α-trizinc bis(orthophosphate); r2SCAN meta-GGA; magnetic moment: 0.00 μB/formula unit
SrEu3O4 (Pm-3m, cubic); LDA+U; total magnetic moment: 21.00 μB per formula unit
ZnW2O6 (Pmn21, orthorhombic); r²SCAN+U; M_tot: 0.00 μB per formula unit
Li4Co3CrO8 (P3m1); r²SCAN+U; net magnetic moment: 0.00 μB per formula unit
InMo6Se2S6 (R-3, rhombohedral); r2SCAN meta-GGA; net moment per formula unit: 0.00 μB
PtNi3 (Cmmm, orthorhombic); DFT (PBE); net magnetic moment: 2.21 μB/formula unit
LiCaSb (P4/nmm, tetragonal); DFT (PBE); magnetic moment: 0.00 μB per formula unit
lacunar spinel GaV4Se8 (F-43m, cubic); r²SCAN+D4; magnetic moment: 5.00 μB per formula unit
CuMgF4 (C2/m, monoclinic); r²SCAN+U; magnetic moment: 0.00 μB per formula unit
MgZnV2O6 (Amm2); HSE06 hybrid DFT (remark: another spin order may be lower); total magnetic moment per formula unit: 2.0 μB
Pu4BiPb3 (Pm-3m); rVV10 (remark: not the ground state); net magnetic moment: 21.46 μB per formula unit
CsLiZnGeP4 (I-4, tetragonal); r²SCAN+rVV10; M_tot: 0.00 μB per formula unit